Compound, Space group, Case, Functional, Remark, Result
Co3B7O13Cl, R3c, -, r2SCAN+U and HSE06, -, C11 307 GPa; C12 92.0 GPa; C13 84.3 GPa; C33 253 GPa; C44 95.4 GPa; C14 -11.3 GPa
Au2Zn3, Cmcm, -, DFT-r2SCAN, -, absorption cross section per unit volume of a small sphere in water from 400 to 700 nm 14 μm²/μm³; absorption cross section per unit volume of a small sphere in water from 700 to 1350 nm 2.6 μm²/μm³
Zr4C2SbS, P-6m2, -, r2SCAN+SOC, doubtful: it includes the strain energy of another functional's geometry, ΔEf -1.27 eV atom⁻¹
rhombohedral BiAlO3, R3c, under biaxial strain of -1% in the (10-10) plane, DFT-PBEsol, -, conduction-band effective mass 0.39 m0